Formula  Space group  Theory  Mean imaginary relative permittivity ε″ due to interband transitions in the 800–2500 nm range  Average 700–1350 nm optical absorption per particle volume for a small spherical nanoparticle in water [μm² per μm³]  Average 400–700 nm optical absorption per particle volume for a small spherical nanoparticle in water [μm² per μm³]
IrPt2  P63/mmc, #194  r2SCAN  90.4  1.6  9.8